DFT results

formula & symmetry & functional & result \\
\hline
trigonal AlGaIn2Te4 & P3m1, No. 156 & r2SCAN & volume of the conventional unit cell 277.8 Å³; number of formula units Z 1; volume per atom 34.72 Å³ \\
trigonal Ca2SrBaO2S2 & P3m1, No. 156 & r2SCAN & unit cell volume 197.1 Å³; number of atoms in the cell 8 \\
triclinic Sn6GaInPt4Sr4 & P1, No. 1 & PET-MAD-S 1.6 (machine-learned potential) & unit cell volume (16 atoms) 396.7 Å³ \\
L12-ordered Au3Cu & - & RPBE & volume of the unit cell 68.99 Å³; number of formula units Z 1 \\